Computed values

[r2SCAN] ScPtSi2 (space group Cmcm, #63): Im ε_inter at ħω = 0.5 eV = 42, Im ε_inter at ħω = 0.75 eV = 35, Im ε_inter at ħω = 1 eV = 30, Im ε_inter at ħω = 1.25 eV = 21, Im ε_inter at ħω = 1.5 eV = 18, Im ε_inter at ħω = 2 eV = 15
[r2SCAN] Ca3Pt2P4 (space group C2/m, #12): Im ε_inter at ħω = 0.5 eV = 16, Im ε_inter at ħω = 0.75 eV = 8.4, Im ε_inter at ħω = 1 eV = 9.4, Im ε_inter at ħω = 1.25 eV = 7.7, Im ε_inter at ħω = 1.5 eV = 7.6, Im ε_inter at ħω = 2 eV = 8.4
[r2SCAN] ScRhAu4 (space group C2/m, #12): Im ε_inter at ħω = 3 eV = 19, Im ε_inter at ħω = 5 eV = 7.9
[r2SCAN+rVV10] La4As3F (space group Cmmm, #65): Im ε_inter at ħω = 3 eV = 6.6, Im ε_inter at ħω = 5 eV = 6.3